Calculated properties

MACE-MPA-0 (machine-learned potential) gives molybdenum monophosphide in Pnma a cell volume of 115.3 Å³ and a number of atoms in the cell of 8. DFT (r2SCAN) gives CaSrSi in Pnma a cell volume (12 atoms) of 363.5 Å³ and a volume per atom of 30.29 Å³. r2SCAN+rVV10 gives TaMoS in P4/nmm a cell volume (Z = 2) of 99.06 Å³ and a volume per atom of 16.51 Å³. SOGGA predicts that Cd2OTe in Pnma has a cell volume (16 atoms) of 352.1 Å³ and a volume per atom of 22.00 Å³. DFT (r2SCAN) predicts that lithium indium double tungstate in C2/c has a cell volume of 553.4 Å³ and a number of formula units Z of 4. DFT-LDA predicts that B2 AgMg in Pm-3m has a cell volume (Z = 1) of 33.86 Å³. r2SCAN+rVV10 predicts that CoPt in Pm-3m has a cell volume (2 atoms) of 27.42 Å³. r2SCAN+rVV10 gives C11H11ClN5O7Re in P-1 a cell volume (72 atoms) of 799.2 Å³ and a volume per atom of 11.10 Å³. PET-OMat-S (machine-learned potential) gives trichromium silicide in Pm-3n a cell volume of 91.96 Å³ and a number of atoms in the cell of 8. r2SCAN+D3(BJ) gives Ge2Bi2Te3Se3 in Cm a cell volume of 625.2 Å³ and a number of formula units Z of 2. DFT (r2SCAN) predicts that CuAu2Mo in P4mm has a cell volume (Z = 1) of 61.85 Å³. hybrid DFT (HSE06) predicts that Ba4SrCaN2Bi2 in Cmmm has a cell volume of 629.6 Å³, a number of formula units Z of 2 and a volume per atom of 31.48 Å³. MACE-MPA-0 (machine-learned potential) gives Ni7Al2Ga2 in P-6m2 a cell volume of 137.3 Å³ and a number of formula units Z of 1. DFT (PBEsol) gives Sr2BiNbO6 in Pmm2 a cell volume of 166.5 Å³ and a number of atoms in the cell of 10. DFT (PBEsol) predicts that Au2KFrTe2 in P-3m1 has a cell volume of 201.3 Å³ and a number of atoms in the cell of 6. PW91 predicts that Ti3Co3GeSi2 in P-6 has a cell volume (9 atoms) of 120.1 Å³. r2SCAN+rVV10 predicts that BiThN in P4/nmm has a cell volume (6 atoms) of 146.9 Å³. r2SCAN+rVV10 predicts that C13H9N7O8S2Zn in C2/c has a cell volume (Z = 4) of 1723 Å³. r2SCAN+rVV10 gives tungstia in R3c a cell volume (hexagonal axes, 24 atoms) of 309.1 Å³. DFT (PBE) predicts that B2 ZnAu in Pm-3m has a cell volume (Z = 1) of 32.38 Å³. DFT (PBE) gives ZrTiSrBaO6 in F-43m a cell volume of 546.7 Å³ and a number of atoms in the cell of 40. DFT (r2SCAN) gives scheelite-type samarium orthovanadate a cell volume of 298.8 Å³ and a number of atoms in the cell of 24. DFT-LDA predicts that lead monosulfide in Cmcm has a cell volume (Z = 4) of 192.2 Å³. DFT (r2SCAN) gives Ga2ZnPt5 in Cmmm a cell volume of 235.0 Å³ and a number of atoms in the cell of 16.